Computed values

According to r2SCAN+rVV10, Rb2NbSBr5 (space group I4mm) has a unit cell volume (Z = 2) of 560.9 Å³ and a volume per atom of 31.16 Å³.

At the HSE06 hybrid DFT level, CsAlAs4 (space group Pnma) shows a unit cell volume of 679.9 Å³, a number of atoms in the cell of 24 and a volume per atom of 28.33 Å³.

According to r2SCAN+D3(BJ), In4NPAs2 (space group P-42m) has a unit cell volume of 190.1 Å³ and a number of atoms in the cell of 8.

According to PET-OMAD-S (machine-learned potential), Al4Sb3As (space group Amm2) has a unit cell volume of 440.0 Å³ and a number of formula units Z of 2.

At the r2SCAN+D3(BJ) level, PbH3BCl5NSi (space group P2_1/m) shows a unit cell volume (Z = 2) of 513.1 Å³ and a volume per atom of 21.38 Å³.

According to TM, TaHg5 (space group P4/mmm) has a unit cell volume (Z = 1) of 126.2 Å³.

According to r2SCAN+U, Cs12Cr5O16F7 (space group C2) has a unit cell volume of 1766 Å³, a number of atoms in the cell of 80 and a volume per atom of 22.08 Å³.

At the DFT-LDA level, antiperovskite Li3SeH shows a unit cell volume of 57.55 Å³ and a number of formula units Z of 1.

At the r2SCAN+rVV10 level, rubidium telluride (Rb2Te9) (space group C2) shows a unit cell volume (22 atoms) of 823.9 Å³.

According to PET-OMAD-S (machine-learned potential), tungsten iron silicide (WFe3Si2) (space group P4/mmm) has a unit cell volume (Z = 1) of 66.38 Å³.

According to r2SCAN+rVV10, silver scandium indium fluoride (Ag2ScInF12) (space group P-1) has a unit cell volume (16 atoms) of 219.4 Å³.

At the r2SCAN meta-GGA level, Ba3Ir2Ga (space group P63/mmc) shows a unit cell volume of 369.6 Å³ and a number of formula units Z of 2.